PBEsol+DMFT run on Mn16SiGe (space group C2/m) finished: Sommerfeld coefficient = 102.29 mJ/(mol K²)